Simulation summary

MgCr2O4 in Fd-3m, temperature: 300 by Boltzmann equation in r2SCAN+U → mean relative phonon linewidth at 300 K (BTE, r2SCAN+U) 0.43 %, relative contribution of phonon coherences to the lattice thermal conductivity at 300 K (BTE, r2SCAN+U) 1.29 %